Computed values

| formula | symmetry | theory | imaginary part of the interband dielectric function at 3 eV | imaginary part of the interband dielectric function at 5 eV |
|---|---|---|---|---|
| Hf2AuAl | Amm2 | r2SCAN | 11 | 9.6 |